Calculated properties

MnCN<sub>2</sub> (#58)
functional: DFT (r2SCAN)
density: 3.60 g/cm³
energy above competing phases: 56 meV/atom
cohesive energy: 5.36 eV/atom

Cd<sub>2</sub>OS (#21)
functional: hybrid DFT (HSE06)
formation energy: -0.85 eV/atom

Cs<sub>2</sub>CrCl<sub>4</sub> (#109)
functional: DFT-PBE
volume: 35.1 Å³/atom

zinc-blende BP, under uniaxial strain of -0.75% in the [111] direction
functional: GFN1-xTB (tight binding)
energy relative to the unstrained cell: 0.756 meV/atom
uniaxial stress, positive in tension: -2.735 GPa